Computed values

Formula & Symmetry & Functional & Remark & Result \\
\hline
Nb₃Pd₄C₃ & P3 & r²SCAN & - & volume of the conventional unit cell 773.4 Å³; number of atoms in the cell 60 \\
Li₃Ni₂Nb₃O₁₂ & R3 & r²SCAN & - & cell volume (hexagonal axes, 60 atoms) 603.0 Å³ \\
Ta₃W₅ & Pmm2 & HSE & - & volume of the conventional unit cell 134.3 Å³; number of atoms in the cell 8 \\
CoNiO₂ & Fd3̄m & GGA-PBE & doubtful & unit cell volume 567.0 Å³; number of formula units Z 16; volume per atom 8.859 Å³ \\